PdPt2In2 in C2/c was studied in r2SCAN, where its average partial charge on palladium by Bader partitioning equals -0.33 e, its average partial charge on platinum by Bader partitioning equals -0.71 e and its average partial charge on indium by Bader partitioning equals 0.87 e.